EuAs2O4 (C2/m) | r2SCAN+U, with Eu²⁺ and U = 5 eV | position of the lowest unoccupied 4f level (r2SCAN+U) 12.4 eV | position of the highest occupied 4f level (r2SCAN+U) 1.9 eV
europium(II) bromide (Fm-3m, no. 225) | r2SCAN+U, with Eu²⁺ and U = 5 eV | position of the lowest unoccupied 4f level (r2SCAN+U) 11.1 eV | position of the highest occupied 4f level (r2SCAN+U) 0.7 eV
EuBe2Si2O7 (C2) | r2SCAN+U, with Eu²⁺ and U = 5 eV | position of the lowest unoccupied 4f level (r2SCAN+U) 12.8 eV | position of the highest occupied 4f level (r2SCAN+U) 2.1 eV